r2SCAN+rVV10 gives triclinic potassium mercury indium iodide (K2HgIn2I6) (P-1) an absolute value of the nuclear quadrupole coupling constant of indium of 299 MHz and a frequency of the uppermost In NQR line of 49.6 MHz.
r2SCAN+rVV10 gives orthorhombic Cs2Li2HfPo4 (C222) an absolute value of the nuclear quadrupole coupling constant of hafnium of 91.2 MHz, a frequency of the uppermost Hf NQR line of 19.5 MHz, a principal EFG component Vzz at the Po site of 7.91 ×10²¹ V/m² and a Po-site field-gradient asymmetry parameter of 0.66.
r2SCAN+rVV10 gives CsMgPdCl6 (C2) an absolute value of the nuclear quadrupole coupling constant of magnesium of 2.47 MHz and a frequency of the uppermost Mg NQR line of 0.677 MHz.
r²SCAN gives trigonal europium zinc arsenide (EuZn2As2) (P-3m1) an absolute value of the nuclear quadrupole coupling constant of zinc of 1.62 MHz, a frequency of the uppermost Zn NQR line of 0.487 MHz, a principal EFG component Vzz at the As site of -2.94 ×10²¹ V/m², an As-site field-gradient asymmetry parameter of 0.00, an absolute value of the nuclear quadrupole coupling constant of arsenic of 22.1 MHz and a frequency of the uppermost As NQR line of 11.1 MHz.
r²SCAN predicts that orthorhombic lithium copper fluoride (Li2CuF6) (Pnnm) has an absolute value of the nuclear quadrupole coupling constant of copper of 64.1 MHz and a frequency of the uppermost Cu NQR line of 32.1 MHz.
r²SCAN gives Sc2MgCu2Au2Al (P-4m2) an absolute value of the nuclear quadrupole coupling constant of copper of 5.84 MHz, a frequency of the uppermost Cu NQR line of 3.21 MHz, a principal EFG component Vzz at the Al site of 0.65 ×10²¹ V/m², an Al-site field-gradient asymmetry parameter of 0.00, an absolute value of the nuclear quadrupole coupling constant of aluminum of 2.30 MHz and a frequency of the uppermost Al NQR line of 0.689 MHz.
r2SCAN+rVV10 predicts that orthorhombic mercury indium bromide (Hg2InBr) (Cmcm) has an absolute value of the nuclear quadrupole coupling constant of bromine of 6.58 MHz and a frequency of the uppermost Br NQR line of 3.53 MHz.
r²SCAN gives hexagonal scandium ruthenium indium germanide (Sc3RuIn3Ge2) (P-62m) an absolute value of the nuclear quadrupole coupling constant of ruthenium of 45.7 MHz, a frequency of the uppermost Ru NQR line of 13.7 MHz, a principal EFG component Vzz at the In site of -15.8 ×10²¹ V/m², an In-site field-gradient asymmetry parameter of 0.43, an absolute value of the nuclear quadrupole coupling constant of indium of 294 MHz and a frequency of the uppermost In NQR line of 48.3 MHz.
r²SCAN predicts that tetragonal LaPuZn2Sb2O2 (P4mm) has an absolute value of the nuclear quadrupole coupling constant of zinc of 3.38 MHz, a frequency of the uppermost Zn NQR line of 0.919 MHz, a principal EFG component Vzz at the O site of -0.85 ×10²¹ V/m², an O-site field-gradient asymmetry parameter of 0.48, an absolute value of the nuclear quadrupole coupling constant of oxygen of 0.528 MHz and a frequency of the uppermost O NQR line of 0.152 MHz.
r²SCAN gives tetragonal Sc-Ti-Pd compound ScTi2Pd9 (P4/mmm) an absolute value of the nuclear quadrupole coupling constant of titanium of 1.36 MHz and a frequency of the uppermost Ti NQR line of 0.291 MHz.
r²SCAN gives orthorhombic Ca-Ru-Zn compound CaRuZn3 (Cmcm) an absolute value of the nuclear quadrupole coupling constant of ruthenium of 25.6 MHz and a frequency of the uppermost Ru NQR line of 7.61 MHz.
r²SCAN predicts that tetragonal lanthanum copper zinc germanide (La2CuZn4Ge3) (P-4m2) has an absolute value of the nuclear quadrupole coupling constant of copper of 23.0 MHz and a frequency of the uppermost Cu NQR line of 11.5 MHz.
r²SCAN predicts that perovskite barium hafnium sulfide has an absolute value of the nuclear quadrupole coupling constant of hafnium of 97.3 MHz and a frequency of the uppermost Hf NQR line of 20.3 MHz.
r2SCAN+rVV10 predicts that triclinic C33H34BLiN2O6 (P1) has an absolute value of the nuclear quadrupole coupling constant of boron of 1.34 MHz and a frequency of the uppermost B NQR line of 0.683 MHz.
r2SCAN+rVV10 gives Rb4BiH (Cmcm) an absolute value of the nuclear quadrupole coupling constant of hydrogen of 0.0062 MHz and a frequency of the uppermost H NQR line of 0.0052 MHz.
r²SCAN predicts that tetragonal zirconium copper phosphide (ZrCuP) (I4/mmm) has an absolute value of the nuclear quadrupole coupling constant of copper of 16.2 MHz, a frequency of the uppermost Cu NQR line of 8.18 MHz, a principal EFG component Vzz at the P site of 2.41 ×10²¹ V/m² and a P-site field-gradient asymmetry parameter of 0.00.
r2SCAN+rVV10 predicts that triclinic lithium copper mercury bromide (LiCuHg2Br6) (P1) has an absolute value of the nuclear quadrupole coupling constant of copper of 44.0 MHz and a frequency of the uppermost Cu NQR line of 22.0 MHz.
r²SCAN gives HfMnIr2 (Pmmm) an absolute value of the nuclear quadrupole coupling constant of manganese of 5.78 MHz and a frequency of the uppermost Mn NQR line of 1.73 MHz.
r2SCAN+rVV10 predicts that BaSr8As6 (R-3) has an absolute value of the nuclear quadrupole coupling constant of arsenic of 15.5 MHz and a frequency of the uppermost As NQR line of 7.84 MHz.
r²SCAN gives tetragonal calcium ruthenium rhodium phosphide (CaRuRhP2) (I-4m2) an absolute value of the nuclear quadrupole coupling constant of ruthenium of 25.6 MHz, a frequency of the uppermost Ru NQR line of 7.67 MHz, a principal EFG component Vzz at the Rh site of -1.30 ×10²¹ V/m², a Rh-site field-gradient asymmetry parameter of 0.00, a principal EFG component Vzz at the P site of 3.77 ×10²¹ V/m² and a P-site field-gradient asymmetry parameter of 0.43.
r²SCAN gives hexagonal Mg-Zn-Al compound Mg5Zn2Al (P63/mmc) an absolute value of the nuclear quadrupole coupling constant of aluminum of 4.99 MHz and a frequency of the uppermost Al NQR line of 1.50 MHz.
r²SCAN gives orthorhombic La-Pd-Zn compound La2Pd4Zn5 (Fmmm) an absolute value of the nuclear quadrupole coupling constant of palladium of 65.4 MHz and a frequency of the uppermost Pd NQR line of 18.0 MHz.
r2SCAN+rVV10 gives monoclinic ordered Rb1.5Na0.5ThTe3 (C2/m) an absolute value of the nuclear quadrupole coupling constant of thorium of 610 MHz and a frequency of the uppermost Th NQR line of 163 MHz.
r²SCAN predicts that hexagonal yttrium palladium zinc germanide (Y3PdZn3Ge2) (P-62m) has an absolute value of the nuclear quadrupole coupling constant of germanium of 44.5 MHz and a frequency of the uppermost Ge NQR line of 7.41 MHz.
r2SCAN+U gives tetragonal FeMoO4Cl (P4/nmm) an absolute value of the nuclear quadrupole coupling constant of chlorine of 24.5 MHz and a frequency of the uppermost Cl NQR line of 12.3 MHz.
r2SCAN+rVV10 predicts that RbLiZrSe3 (P21/m) has an absolute value of the nuclear quadrupole coupling constant of lithium of 0.023 MHz, a frequency of the uppermost Li NQR line of 0.012 MHz, a principal EFG component Vzz at the Zr site of -3.54 ×10²¹ V/m², a Zr-site field-gradient asymmetry parameter of 0.28, an absolute value of the nuclear quadrupole coupling constant of zirconium of 15.1 MHz and a frequency of the uppermost Zr NQR line of 4.45 MHz.
r²SCAN gives tetragonal Sc-Mg-Zn compound Sc2MgZn2 (P4/mbm) an absolute value of the nuclear quadrupole coupling constant of magnesium of 5.22 MHz, a frequency of the uppermost Mg NQR line of 1.57 MHz, a principal EFG component Vzz at the Zn site of -2.19 ×10²¹ V/m², a Zn-site field-gradient asymmetry parameter of 0.10, an absolute value of the nuclear quadrupole coupling constant of zinc of 6.45 MHz and a frequency of the uppermost Zn NQR line of 1.93 MHz.
r²SCAN gives tetragonal Co-Ni-Cu compound CoNi4Cu (P4/mmm) an absolute value of the nuclear quadrupole coupling constant of copper of 0.857 MHz and a frequency of the uppermost Cu NQR line of 0.429 MHz.
r2SCAN+rVV10 predicts that monoclinic BaMgSiSe4 (P21/m) has an absolute value of the nuclear quadrupole coupling constant of magnesium of 5.62 MHz, a frequency of the uppermost Mg NQR line of 1.58 MHz, a principal EFG component Vzz at the Si site of -1.09 ×10²¹ V/m² and a Si-site field-gradient asymmetry parameter of 0.78.
r²SCAN gives tetragonal Sr-La-Pd compound Sr2LaPd2 (P4/mbm) an absolute value of the nuclear quadrupole coupling constant of lanthanum of 41.1 MHz, a frequency of the uppermost La NQR line of 8.82 MHz, a principal EFG component Vzz at the Pd site of -8.81 ×10²¹ V/m², a Pd-site field-gradient asymmetry parameter of 0.97, an absolute value of the nuclear quadrupole coupling constant of palladium of 141 MHz and a frequency of the uppermost Pd NQR line of 37.4 MHz.
r²SCAN predicts that V6ZnGa2 (P-1) has an absolute value of the nuclear quadrupole coupling constant of gallium of 25.7 MHz and a frequency of the uppermost Ga NQR line of 13.3 MHz.
r²SCAN gives La2NiCu3Ga4 (P-4m2) an absolute value of the nuclear quadrupole coupling constant of nickel of 3.05 MHz and a frequency of the uppermost Ni NQR line of 1.52 MHz.